First-principles data

formula & symmetry & functional & remark & result \\
\hline
CrCl2 & Immm & r2SCAN+U+rVV10 & - & conventional cell volume 311.2 Å³; number of formula units Z 4; volume per atom 25.93 Å³ \\
cubic perovskite PbSnO3 & - & PBE & - & volume of the conventional unit cell (Z = 1) 71.83 Å³ \\
KCeRu2O6 & P4/mmm, tetragonal & SevenNet-l3i5 (machine-learned potential) & - & volume of the conventional unit cell 124.0 Å³; number of formula units Z 1 \\
Ti4Se3Te5 & Pm, monoclinic & r2SCAN+D3(BJ) & - & cell volume V 308.9 Å³; number of formula units Z 1 \\
Pb3HfTi2O9 & P4/mmm, tetragonal & PBEsol & - & unit cell volume (15 atoms) 190.5 Å³ \\
Mn8GaGe3 & Amm2, orthorhombic & SevenNet-l3i5 (machine-learned potential) & doubtful: it relaxed to a cell whose proportions differ from the given one's by over 8% & volume of the unit cell (Z = 2) 312.3 Å³ \\
Pt4BiP & C2/m, monoclinic & r2SCAN & - & unit cell volume 423.4 Å³; number of formula units Z 4 \\
Ti3W3Ge2Si & P-62m, hexagonal & LDA & - & volume of the unit cell 133.9 Å³; number of formula units Z 1 \\